Simulation summary

Calculations on Ba3Pd3Cu intermetallic (C2/m, monoclinic) with r2SCAN yield an energy above hull (E_hull) of 50 meV/atom, an energy of cohesion of 3.64 eV atom⁻¹, a DOS at the Fermi level of 0.32 per eV per atom, a bare Sommerfeld coefficient of 5.32 mJ/(mol K²) and a theoretical density of 6.71 g/cm^3.

Calculations on Co5Ag3 intermetallic (Pmm2, orthorhombic) with PBEsol+DMFT yield a γ of 285.76 mJ/(mol K²).

With r2SCAN, we obtain for CaPd2Al10 intermetallic (Cmcm, orthorhombic) an energy above hull (E_hull) of 36 meV/atom, an energy of cohesion of 3.95 eV atom⁻¹, a DOS at the Fermi level of 0.34 per eV per atom, a bare Sommerfeld coefficient of 10.3 mJ/(mol K²) and a theoretical density of 4.01 g/cm^3.

With PBEsol+DMFT, we obtain for TiAlB4 (P6/mmm) a γ of 3.066 mJ/(mol K²).

Calculations on WIr2Al8 intermetallic (Immm, orthorhombic) with r2SCAN yield an energy above hull (E_hull) of 17 meV/atom, an energy of cohesion of 5.21 eV atom⁻¹, a DOS at the Fermi level of 0.15 per eV per atom, a bare Sommerfeld coefficient of 3.7 mJ/(mol K²), a theoretical density of 7.85 g/cm^3 and a formation energy with SOC of -0.562 eV atom⁻¹.

With PBEsol+DMFT, we obtain for beta-MoGe2 (I4/mmm) (-3.6% uniaxial strain along [100]) a γ of 2.433 mJ/(mol K²).

With r2SCAN+rVV10, we obtain for AgIn12Bi6 intermetallic (R-3, rhombohedral) an energy above hull (E_hull) of 89 meV/atom, an energy of cohesion of 2.59 eV atom⁻¹, a DOS at the Fermi level of 0.44 per eV per atom, a bare Sommerfeld coefficient of 19.6 mJ/(mol K²), a theoretical density of 8.26 g/cm^3 and a formation energy with SOC of 0.051 eV atom⁻¹.

With PBEsol+DMFT, we obtain for Lu2Ru3Pt (R-3m) a γ of 10.530 mJ/(mol K²).

With r2SCAN, we obtain for NaPd4As3 (Imm2) an energy above hull (E_hull) of 36 meV/atom, an energy of cohesion of 3.68 eV atom⁻¹, a DOS at the Fermi level of 0.44 per eV per atom, a bare Sommerfeld coefficient of 8.32 mJ/(mol K²) and a theoretical density of 7.88 g/cm^3.

With r2SCAN, we obtain for Ba2Ca3Sn4 intermetallic (P21/c, monoclinic) an energy above hull (E_hull) of 16 meV/atom, an energy of cohesion of 3.38 eV atom⁻¹, a DOS at the Fermi level of 0.89 per eV per atom, a bare Sommerfeld coefficient of 18.99 mJ/(mol K²), a theoretical density of 4.60 g/cm^3 and a formation energy with SOC of -0.787 eV atom⁻¹.

With r2SCAN, we obtain for Fe2PtGa intermetallic (F-43m, cubic) an energy above hull (E_hull) of 48 meV/atom, an energy of cohesion of 4.78 eV atom⁻¹, a DOS at the Fermi level of 0.46 per eV per atom, a bare Sommerfeld coefficient of 4.32 mJ/(mol K²), a theoretical density of 11.79 g/cm^3 and a formation energy with SOC of -0.306 eV atom⁻¹.

Calculations on Y2Cu3AlGe4 (P-4m2) with r2SCAN yield an energy above hull (E_hull) of 47 meV/atom, an energy of cohesion of 4.40 eV atom⁻¹, a DOS at the Fermi level of 0.11 per eV per atom, a bare Sommerfeld coefficient of 2.7 mJ/(mol K²) and a theoretical density of 6.59 g/cm^3.

With r2SCAN, we obtain for V5Ni7 (C2/m) an energy above hull (E_hull) of 36 meV/atom, an energy of cohesion of 4.84 eV atom⁻¹, a DOS at the Fermi level of 0.79 per eV per atom, a bare Sommerfeld coefficient of 22.3 mJ/(mol K²) and a theoretical density of 8.07 g/cm^3.

Calculations on HfZrON2 (I4mm) with r2SCAN yield an isochoric heat capacity CV at T = 50 K of 16.0 J/(mol K), an isochoric heat capacity CV at T = 100 K of 41.0 J/(mol K), an isochoric heat capacity CV at T = 200 K of 74.5 J/(mol K), an isochoric heat capacity CV at T = 298 K of 93.0 J/(mol K), an isochoric heat capacity CV at T = 600 K of 114.5 J/(mol K) and an isochoric heat capacity CV at T = 1000 K of 120.5 J/(mol K).

Calculations on HfTiAl intermetallic (P63/mmc, hexagonal) with r2SCAN yield an energy above hull (E_hull) of 19 meV/atom, an energy of cohesion of 5.22 eV atom⁻¹, a DOS at the Fermi level of 0.86 per eV per atom, a bare Sommerfeld coefficient of 6.06 mJ/(mol K²), a theoretical density of 7.75 g/cm^3 and a formation energy with SOC of -0.343 eV atom⁻¹.

With r2SCAN, we obtain for SrTiNbIr2 (I-4m2) an energy above hull (E_hull) of 26 meV/atom, an energy of cohesion of 6.05 eV atom⁻¹, a DOS at the Fermi level of 0.63 per eV per atom, a bare Sommerfeld coefficient of 7.40 mJ/(mol K²), a theoretical density of 9.81 g/cm^3 and a formation energy with SOC of -0.618 eV atom⁻¹.

Calculations on NpS3 (neptunium trisulfide) (P21/m, monoclinic) with r2SCAN+rVV10 yield an energy above hull (E_hull) of 0.0 meV/atom, an energy of cohesion of 4.96 eV atom⁻¹, a DOS at the Fermi level of 0.04 per eV per atom, a bare Sommerfeld coefficient of 0.40 mJ/(mol K²), a theoretical density of 5.84 g/cm^3 and a formation energy with SOC of -1.406 eV atom⁻¹.

Calculations on the yttrium zirconium silicide YZrSi2 (Pmc21, orthorhombic) with r2SCAN yield an energy above hull (E_hull) of 70 meV/atom, an energy of cohesion of 5.66 eV atom⁻¹, a DOS at the Fermi level of 0.41 per eV per atom, a bare Sommerfeld coefficient of 3.84 mJ/(mol K²) and a theoretical density of 5.02 g/cm^3.

Calculations on the iron nickel silicide FeNi8Si2 (Immm, orthorhombic) with r2SCAN yield an energy above hull (E_hull) of 56 meV/atom, an energy of cohesion of 4.95 eV atom⁻¹, a DOS at the Fermi level of 0.53 per eV per atom, a bare Sommerfeld coefficient of 13.8 mJ/(mol K²) and a theoretical density of 8.02 g/cm^3.

Calculations on ordered W0.25Mo0.75 (R-3m, rhombohedral) with r2SCAN yield a vibrational entropy S_vib at T = 50 K of 1.4 J/(mol K), a vibrational entropy S_vib at T = 100 K of 7.7 J/(mol K), a vibrational entropy S_vib at T = 200 K of 20.3 J/(mol K), a vibrational entropy S_vib at T = 298 K of 29.2 J/(mol K), a vibrational entropy S_vib at T = 600 K of 46.0 J/(mol K) and a vibrational entropy S_vib at T = 1000 K of 58.6 J/(mol K).

Calculations on Cd4Be3Si3O12S (P-43n, cubic) with r2SCAN yield a vibrational entropy S_vib at T = 50 K of 37 J/(mol K), a vibrational entropy S_vib at T = 100 K of 115 J/(mol K), a vibrational entropy S_vib at T = 200 K of 269 J/(mol K), a vibrational entropy S_vib at T = 298 K of 402 J/(mol K), a vibrational entropy S_vib at T = 600 K of 715 J/(mol K) and a vibrational entropy S_vib at T = 1000 K of 984 J/(mol K).

Calculations on the gadolinium gallium oxide Gd3GaO6 (Cmc21, orthorhombic) with r2SCAN, quasi-harmonic to first order, at constant pressure, with the electrons' part, if any yield a r2SCAN isobaric heat capacity at 300 K of 204 J/(mol K).

With r2SCAN, we obtain for Co2B (I4/mcm) an energy above hull (E_hull) of 9 meV/atom, an energy of cohesion of 5.40 eV atom⁻¹, a DOS at the Fermi level of 0.41 per eV per atom, a bare Sommerfeld coefficient of 2.91 mJ/(mol K²) and a theoretical density of 8.28 g/cm^3. When it is measured, the Sommerfeld coefficient is 13.401 mJ/(mol K²) and the density is 8100 kg/m³.

With r2SCAN+rVV10, we obtain for KSbS2 (C2/c, monoclinic) a vibrational entropy S_vib at T = 50 K of 23.2 J/(mol K), a vibrational entropy S_vib at T = 100 K of 57.6 J/(mol K), a vibrational entropy S_vib at T = 200 K of 111.2 J/(mol K), a vibrational entropy S_vib at T = 298 K of 147.2 J/(mol K), a vibrational entropy S_vib at T = 600 K of 214.8 J/(mol K) and a vibrational entropy S_vib at T = 1000 K of 265.2 J/(mol K).